Simulation summary

ZrMo2O8 (P-3m1) | SevenNet-0+D3(BJ) (machine-learned potential) | volume of the conventional unit cell: 176.8 Å³ | number of formula units Z: 1
antiperovskite Sr3NSb (Pm-3m) | GGA-PBEsol | volume of the unit cell (Z = 1): 136.0 Å³ | volume per atom: 27.20 Å³
LiBaCl3 (R-3c) | r²SCAN | volume of the conventional unit cell (hexagonal axes): 714.0 Å³ | number of formula units Z: 6
CoCu5 (P2/m) | GGA-PBEsol | conventional cell volume: 66.82 Å³ | number of formula units Z: 1
Sc4PtZnAlGa (R3m) | r²SCAN | volume of the conventional unit cell (hexagonal axes): 448.0 Å³ | number of atoms in the cell: 24
RaLa9Ge2S8 (P4/nmm) | r²SCAN | unit cell volume (40 atoms): 1109 Å³
SbVSe4 (P2/m) | PBE+D3(BJ) | unit-cell volume (Z = 1): 134.9 Å³
Ag16Cu8PdP7Se32 (P1) | r²SCAN | unit cell volume (Z = 1): 1468 Å³
Ta3Zn (Fm-3m) | r²SCAN | volume of the unit cell: 273.4 Å³ | number of atoms in the cell: 16
SbAs (R3m) | r2SCAN+rVV10 | cell volume (hexagonal axes, 6 atoms): 155.2 Å³ | volume per atom: 25.86 Å³
La2Pd4Pt2Si (C2/m) | GGA-PBEsol | unit cell volume: 327.4 Å³ | number of formula units Z: 2 | volume per atom: 18.19 Å³
Fe2CoPtN (P4/mmm) | r²SCAN | unit cell volume (Z = 1): 56.35 Å³ | volume per atom: 11.27 Å³
Zr2Si2Te4Se3 (P-1) | r2SCAN+rVV10 | cell volume V (22 atoms): 691.7 Å³
La3Cu3O7 (Cm) | r²SCAN | conventional cell volume (Z = 2): 436.8 Å³
V3Pt (Pm-3n) | PET-MAD-S 1.6 (machine-learned potential) | unit cell volume: 110.0 Å³ | number of formula units Z: 2
WC-type WN | rSCAN | cell volume: 20.44 Å³ | number of atoms in the cell: 2